Simulation summary

In2Si2O7 (space group Fd-3m) by DFT (r2SCAN) → strongest infrared line 489 cm-1, strongest infrared line's intensity 4520 km/mol, total infrared intensity 9881 km/mol, highest polar longitudinal frequency 831 cm-1
TaC (100)/BiOCl (001) by r2SCAN+rVV10 (remark: this method failed a lab check: work of separation) → work of separation 0.468 J/m²
Al₂ZnTe₂Se₂ (space group P1, No. 1) by r2SCAN+rVV10 and r2SCAN → mean longitudinal polar phonon 34 meV
Ni₅PdPt₆ intermetallic (space group Cmmm, No. 65) by DFT (r2SCAN) → states at the Fermi level per eV per atom of its element (Ni 3d) 1.13, states at the Fermi level per eV per atom of its element (Pd 4d) 0.65, states at the Fermi level per eV per atom of its element (Pt 5d) 0.56
K₂ZnNiF₆ (potassium zinc nickel fluoride) (space group Fm-3m, No. 225) by r2SCAN+U → field gradient Vzz (F) 9.96 ×10²¹ V/m², field gradient's asymmetry (F) 0.00
RhHgTeO₆ (space group C2/c, No. 15) by hybrid DFT (HSE06) → sizes of the largest moments within atomic spheres (Rh) 0.53 μB, sizes of the largest moments within atomic spheres (O) 0.13 μB
MgPt₂Sn₂ intermetallic (space group Pmmn, No. 59), recoil-free γ-ray resonance absorption by tin-119 by DFT (r2SCAN) → mean isomer shift against CaSnO3 or SnO2 1.73 mm/s
PtSb (10-10)/MgI₂ (0001) by r2SCAN+rVV10 → shortest distance across 3.74 Å, interface dipole 0.26 eV
Pb₂(SO₄)F₂ (lead fluoride sulfate) (space group C2/c, No. 15) by DFT (r2SCAN) → elastic constant (C46) 0.8 GPa
Pd₈In₂Se (palladium indium selenide) (space group P4/mmm, No. 123) by DFT (r2SCAN) → highest mode slope 4.0 cm-1/GPa, highest mode Gruneisen parameter 2.91, least Gruneisen parameter of modes from 50 cm-1 2.1, bulk modulus 151 GPa
ScRhAu₂ intermetallic (space group P4/mmm, No. 123) by DFT (r2SCAN) → volume 16.6 Å³ per atom
Na₂SiSeO₆ (space group R3, No. 146) by hybrid DFT (HSE06) → volume 10.5 Å³ per atom
Ag₂Mg₃As₃O₁₂ (space group C2/c, No. 15) by DFT (r2SCAN) → net moment 0.00 μB per atom
Ba₃Mg₂Sb₄ (barium magnesium antimonide) (space group C2/m, No. 12) by r2SCAN+rVV10 → states at the Fermi level per eV per atom of its element (Ba 5d) 0.094, states at the Fermi level per eV per atom of its element (Sb 5s) 0.008, states at the Fermi level per eV per atom of its element (Sb 5p) 0.12
Mg₃Co₄Si₄ (magnesium cobalt silicide) (space group I-43m, No. 217) by DFT (r2SCAN) → interband ε2 (3 eV) 15, interband ε2 (5 eV) 11
Cs₃NpSn₂Te₆ (cesium neptunium tin telluride) (space group C2/m, No. 12) by r2SCAN+rVV10 → net moment 0.00 μB per atom